First-principles data

| Formula | Symmetry | System | Theory | Remark | Result |
|---|---|---|---|---|---|
| Ni19Ge12 | C2 | - | r2SCAN | - | density 8.63 g/cm³; energy above competing phases 1 meV/atom; cohesive energy 4.62 eV/atom; states at Fermi level 0.57 per eV per atom |
| sodium scandium aluminum oxide (Na<sub>4</sub>Sc<sub>3</sub>AlO<sub>8</sub>) | R-3m, rhombohedral | - | r2SCAN | - | calculated band gap 4.46 eV |
| intermetallic Ta<sub>2</sub>RuPd<sub>6</sub> | C2/m, monoclinic | - | r2SCAN | - | quadrupole coupling size (Ru) 87.9 MHz; highest NQR line (Ru) 26.2 MHz |
| intermetallic Ca<sub>2</sub>Mg<sub>3</sub>Ag | P6<sub>3</sub>/mmc, hexagonal | - | r2SCAN | - | mean Bader basin volume (Ca) 17.5 Å³; mean Bader basin volume (Mg) 23.0 Å³; mean Bader basin volume (Ag) 52.0 Å³ |
| intermetallic Ni<sub>6</sub>Cu<sub>5</sub>Al | Immm, orthorhombic | uniaxial [010] strain of -1% | r2SCAN | - | lattice constant a 3.605 Å; lattice constant b 6.797 Å; lattice constant c 10.78 Å; density 8.763 g/cm³; mean distance to the nearest neighbour 2.463 Å; shortest distance from Ni to its first shell of neighbours 2.455 Å |
| lithium yttrium thorium sulfide (Li<sub>4</sub>Y<sub>3</sub>ThS<sub>8</sub>) | R-3m, rhombohedral | - | r2SCAN | - | resistivity times mean free path along worst axis 43.3 ×10⁻¹⁶ Ω m² |
| RhGe<sub>13</sub>Si<sub>17</sub>P | Pm, monoclinic | - | r2SCAN | - | elastic constant (C11) 150 GPa; elastic constant (C12) 63.1 GPa; elastic constant (C13) 56.2 GPa; elastic constant (C22) 174 GPa; elastic constant (C23) 29.0 GPa; elastic constant (C33) 174 GPa |
| intermetallic Nb<sub>2</sub>VMo | P4/mmm, tetragonal | - | PBEsol | - | phonon-limited resistivity at 300 K 14.2 μΩ cm |
| yttrium bismuth phosphide (Y<sub>4</sub>BiP<sub>2</sub>) | Cmcm, orthorhombic | - | r2SCAN+rVV10 | - | elastic constant (C11) 139 GPa; elastic constant (C12) 55.1 GPa; elastic constant (C13) 37.2 GPa; elastic constant (C22) 106 GPa; elastic constant (C23) 59.4 GPa; elastic constant (C33) 122 GPa |
| ScGeSbTe<sub>4</sub> | R3m, rhombohedral | +3% (0001) biaxial strain, out-of-plane dimension fixed | optB86b-vdW | - | calculated smallest direct gap 0.349 eV |
| ordered AlP<sub>0.25</sub>As<sub>0.25</sub>Sb<sub>0.5</sub> | Cm, monoclinic | uniaxial [001] strain of +1.5% | mBJ | doubtful | hole mass (harmonic mean over directions) 0.289 m_e |
| V<sub>2</sub>P<sub>3</sub>O<sub>10</sub> | P2<sub>1</sub>/m, monoclinic | - | r2SCAN+U | - | Curie Weiss temperature 451 K |